{"compound": "GaAu₆Sb₂", "space_group": "C2/m", "method": "r2SCAN", "Re(ε) at 633 nm": -18, "ε2 at 633 nm": 25}
{"compound": "Nd3S4", "space_group": "I-43d", "method": "r2SCAN", "Re(ε) at 633 nm": 4.0, "ε2 at 633 nm": 3.6}
{"compound": "antifluorite Ir₂P", "method": "r2SCAN", "Re(ε) at 633 nm": 0.10, "ε2 at 633 nm": 5.4}
{"compound": "SnIr₄SrP₂", "space_group": "P4/mmm", "method": "r2SCAN", "Re(ε) at 633 nm": 5.8, "ε2 at 633 nm": 15}
{"compound": "ZnTi₂B₂", "space_group": "Cmmm", "method": "r2SCAN", "Re(ε) at 633 nm": 5.4, "ε2 at 633 nm": 18}
{"compound": "AlZn₃Zr₄", "space_group": "P4/mmm", "method": "r2SCAN", "Re(ε) at 633 nm": -1.1, "ε2 at 633 nm": 19}
{"compound": "Ga₄InPd₃Sr₂", "space_group": "P4̄m2", "method": "r2SCAN", "Re(ε) at 633 nm": -9.9, "ε2 at 633 nm": 11}
{"compound": "eta-phase Fe₂Ti₄O", "method": "r2SCAN", "Re(ε) at 633 nm": 2.9, "ε2 at 633 nm": 21}